rutile MoO2 in P42/mnm by PBEsol -> total spin moment 1.85 μB per formula unit
PtTi₅O₁₂ in P2₁2₁2, #18 by r2SCAN -> total spin moment 0.00 μB per formula unit
SrCoF₆ in R3̄m, #166 by PBEsol (remark: other calculations of this phase find no net moment) -> total spin moment 1.00 μB per formula unit
CrO(AsO₄) in P2₁/c, #14 by r2SCAN+U+rVV10 -> total spin moment 1.00 μB per formula unit
La3B2N4 in Immm by PBE -> total spin moment 0.00 μB per formula unit
NdZnPO in R-3m by r2SCAN (remark: 4f moments left out) -> total spin moment 0.00 μB per formula unit
LaNiAsN in P4/nmm, #129 by r2SCAN (remark: the magnetic order is undecided) -> total spin moment 0.5 μB per formula unit
Sc₃SnN in Pm3̄m, #221 by r2SCAN -> total spin moment 0.00 μB per formula unit
Ba₂La₂NbAs₅ in Pnma, #62 by r2SCAN -> total spin moment 0.00 μB per formula unit
V2OF8 in P-1 by r2SCAN+U+rVV10 -> total spin moment 0.00 μB per formula unit
Zr₂TiTaP₂ in P4̄m2, #115 by r2SCAN -> total spin moment 0.00 μB per formula unit
Na4FeF7 in F-43m by PBE+U (remark: another spin order may be lower) -> total spin moment 5.00 μB per formula unit
Zr2Bi2N in P-3m1 by r2SCAN -> total spin moment 0.00 μB per formula unit
NaIrP in P4/nmm, #129 by r2SCAN -> total spin moment 0.00 μB per formula unit
MgNb₆O₁₆ in Cm, #8 by r2SCAN -> total spin moment 0.00 μB per formula unit
Y₄Mg₃Co in P4/mmm, #123 by r2SCAN -> total spin moment 0.15 μB per formula unit
Li₅CuSe₃ in I4̄m2, #119 by r2SCANh -> total spin moment 0.00 μB per formula unit
ScHf₆N₉ in P3̄1m, #162 by r2SCAN -> total spin moment 0.00 μB per formula unit
Nb2ReS4Se2 in P3m1 by r2SCAN+D3(BJ) (remark: doubtful: a missing or small moment may come from starting with too little spin, or none; another spin order may be lower) -> total spin moment 0.61 μB per formula unit
Y-124 (Y-124) by LAK (remark: in its own antiferromagnetic order) -> total spin moment 0.00 μB per formula unit
CdCo₇B₁₆O₃₂ in C2, #5 by r2SCAN+U -> total spin moment 3.00 μB per formula unit
Co₂HAsO₆ in P1, #1 by r2SCAN+U -> total spin moment 0.00 μB per formula unit
C₄H₈Cl₂CoO₂ in C2/c, #15 by r2SCAN+rVV10 -> total spin moment 3.00 μB per formula unit
CoRhAl in P3m1, #156 by PW91 (remark: another spin order may be lower) -> total spin moment 1.00 μB per formula unit
CoSn₂Br₆ in C2/c, #15 by r2SCAN+U+rVV10 -> total spin moment 0.00 μB per formula unit
Fe₂CoB₂ in P2/m, #10 by HSE03 (remark: doubtful: the cell isn't fully relaxed; another spin order may be lower) -> total spin moment 7.57 μB per formula unit
PbO in P63/mmc by r2SCAN -> total spin moment 0.00 μB per formula unit
ErTlSe2 in R-3m by EV93 (remark: other calculations of this phase find no net moment) -> total spin moment 2.84 μB per formula unit
MnFePtPd in P4mm, #99 by r2SCAN (remark: not the ground state) -> total spin moment 8.17 μB per formula unit
potassium hydride in Fm3̄m, #225 by rev-vdW-DF2 -> total spin moment 0.00 μB per formula unit
Ir3Si4 in Pnma by r2SCAN -> total spin moment 0.00 μB per formula unit
LaMnFeGe₂ in I4̄m2, #119 by MS1 (remark: other calculations of this phase find no net moment) -> total spin moment 5.94 μB per formula unit